formula  symmetry  functional  E_hull [meV atom⁻¹]  electronic DOS g(EF) [per eV per atom]  bare electronic specific heat coefficient γ [mJ/(mol K²)]  ρ [g/cm^3]
monoclinic EuGe2VO7  #5  r²SCAN+U  64  0.29  7.5  5.50